Calculated properties

crystal & space group & method & energy of formation [eV per atom] \\
\hline
Bi4 C1 Ge5 O18 & Pm & r2SCANh & -1.6 \\
NbW5Mo6 & Immm & DFT-r2SCAN & 0.0 \\
Al5 As3 B3 Sb5 & R3m & DFT-PBEsol & 0.1 \\
P1 Rh1 Y1 & P$\bar{6}$2m & r2SCAN+SOC & -1.3 \\
In1 La6 Mg1 & P4/mmm & DFT-r2SCAN & -0.2 \\
Mg4 Sn11 Te16 & P4/mmm & r2SCAN+rVV10 & -0.4 \\
Bi2 Pt1 Sr6 & P$\bar{6}$2m & r2SCAN+rVV10 & -0.8 \\
Cl4 In1 K1 Na2 & P2/m & r2SCAN+rVV10 & -1.9 \\